{"compound": "BeCaGe", "space_group": "No. 187", "method": "DFT (PBEsol)", "cell volume (Z = 1) [Å³]": 56.91, "volume per atom [Å³]": 18.97}